Computed values

HfSnS₃ in Pnma, gap: G0W0, wavelength: 589, thickness: 500 by G0W0 from r2SCAN => theoretical G0W0 band gap to which the spectrum is shifted 2.22 eV
AsO₂ (arsenic dioxide) in Pnma by G0W0 from r2SCAN => theoretical G0W0 band gap to which the spectrum is shifted 6.77 eV, one-shot GW band gap 6.77 eV
Mg₃SnBr₆Cl₂ in P3̄m1 by G0W0 from r2SCAN => theoretical G0W0 band gap to which the spectrum is shifted 4.71 eV, one-shot GW band gap 4.71 eV